{"compound": "MnFe2Co", "space_group": "P4/mmm, #123", "method": "r2SCAN", "cell volume V (Z = 2) [Å³]": 95.52}
{"compound": "TlBiW2O8", "space_group": "C2/c", "method": "r2SCAN", "cell volume V (Z = 4) [Å³]": 669.1}
{"compound": "TaMoS2Te2", "space_group": "P-6m2, #187", "method": "r²SCAN+D3(BJ)", "cell volume V [Å³]": 132.5, "number of formula units Z": 1}
{"compound": "In2PAs", "space_group": "P-4m2", "method": "PBEsol", "cell volume V [Å³]": 106.9, "number of formula units Z": 1, "volume per atom [Å³]": 26.72}
{"compound": "WMo3Ru4", "space_group": "P-6m2", "method": "HISS", "cell volume V [Å³]": 113.4, "number of formula units Z": 1}
{"compound": "CaGaSiN", "space_group": "P4/nmm, #129", "method": "TPSS", "cell volume V [Å³]": 135.7, "number of formula units Z": 2}
{"compound": "potassium pyrovanadate (K4V2O7)", "space_group": "P1, #1", "method": "r2SCAN", "cell volume V (Z = 1) [Å³]": 226.1}
{"compound": "Y2CdCl8", "space_group": "C2/m, #12", "method": "r²SCAN+rVV10", "cell volume V [Å³]": 543.2, "number of atoms in the cell": 22, "volume per atom [Å³]": 24.69}
{"compound": "CaPu2Se4", "space_group": "I-42d, #122", "method": "r2SCAN", "cell volume V (Z = 4) [Å³]": 695.2}
{"compound": "FeCl2F6", "space_group": "R-3, #148", "method": "r²SCAN+D3(BJ)", "cell volume V (hexagonal axes, 27 atoms) [Å³]": 397.5, "volume per atom [Å³]": 14.72}
{"compound": "Cd3Se2Te", "space_group": "P-3m1, #164", "method": "PBE+D3(BJ)", "cell volume V [Å³]": 147.0, "number of formula units Z": 1}
{"compound": "Pb4TeSe3", "space_group": "C2/m", "method": "r2SCAN", "cell volume V [Å³]": 993.6, "number of atoms in the cell": 32}
{"compound": "Ca2Cu3Ga6", "space_group": "R-3c, #167", "method": "r2SCAN", "cell volume V (hexagonal axes, 66 atoms) [Å³]": 1133}
{"compound": "α-silver metavanadate", "space_group": "C2/c, #15", "method": "r2SCAN", "cell volume V (40 atoms) [Å³]": 576.8}
{"compound": "Tl3BiAs2", "space_group": "P3m1, #156", "method": "r2SCAN", "cell volume V [Å³]": 173.7, "number of atoms in the cell": 6}
{"compound": "CaPbAg4Ge2S8", "space_group": "P222, #16", "method": "vdW-DF2", "remark": "doubtful: it relaxed to a cell whose proportions differ from the given one's by over 8%", "cell volume V [Å³]": 407.5, "number of atoms in the cell": 16}
{"compound": "K2Pu2Cl7", "space_group": "Cmmm, #65", "method": "r²SCAN+rVV10", "cell volume V (Z = 2) [Å³]": 663.5}
{"compound": "Ni12Pt3Al", "space_group": "P4/mmm, #123", "method": "r2SCAN", "cell volume V (16 atoms) [Å³]": 186.6, "volume per atom [Å³]": 11.66}
{"compound": "CsBiSTe", "space_group": "R3m, #160", "method": "PBEsol0+SOC", "cell volume V (hexagonal axes) [Å³]": 410.6, "number of formula units Z": 3}
{"compound": "YNi2Sb", "space_group": "P6_3/mmc, #194", "method": "MS0", "cell volume V [Å³]": 138.1, "number of formula units Z": 2}
{"compound": "Au5Cu", "space_group": "P4/mmm", "method": "HSE06", "cell volume V [Å³]": 99.94, "number of formula units Z": 1}
{"compound": "SrCaLa4In2N2", "space_group": "I4/mmm, #139", "method": "OFR2", "cell volume V [Å³]": 522.8, "number of atoms in the cell": 20}
{"compound": "zirconium(IV) chloride (ZrCl4)", "space_group": "P2/c, #13", "method": "vdW-DF-cx", "cell volume V [Å³]": 272.0, "number of atoms in the cell": 10, "volume per atom [Å³]": 27.20}
{"compound": "TlBiSSe", "space_group": "C2/m, #12", "method": "MACE-MPA-0 (machine-learned potential)", "cell volume V (16 atoms) [Å³]": 472.0}
{"compound": "C10H6As4Te4", "space_group": "Fmmm", "method": "HSE06+D3(BJ)", "cell volume V (96 atoms) [Å³]": 1743}
{"compound": "dilithium tetrachlorozincate (Li2ZnCl4)", "space_group": "I4/mmm, #139", "method": "r2SCAN", "cell volume V (14 atoms) [Å³]": 263.3}
{"compound": "Sc2ZrO5", "space_group": "P2_1/c, #14", "method": "r2SCAN", "cell volume V (Z = 8) [Å³]": 750.7}
{"compound": "ordered Sc0.5In0.5N", "space_group": "Pmn2_1, #31", "method": "r²SCAN+D3(BJ)", "cell volume V (8 atoms) [Å³]": 118.7}
{"compound": "Hf2ZrSn3N8", "space_group": "C2/m, #12", "method": "PET-OMat-S (machine-learned potential)", "cell volume V [Å³]": 380.7, "number of atoms in the cell": 28, "volume per atom [Å³]": 13.60}
{"compound": "Mn2Co3Tl", "space_group": "Cmmm, #65", "method": "PET-OMat-S (machine-learned potential)", "cell volume V (Z = 2) [Å³]": 158.1, "volume per atom [Å³]": 13.17}
{"compound": "Y2Co4SiGeAs2", "space_group": "Amm2, #38", "method": "HSE06", "cell volume V (20 atoms) [Å³]": 307.7}
{"compound": "BiTaO4", "space_group": "Cmmm", "method": "PET-OMAD-S (machine-learned potential)", "cell volume V [Å³]": 169.1, "number of formula units Z": 2}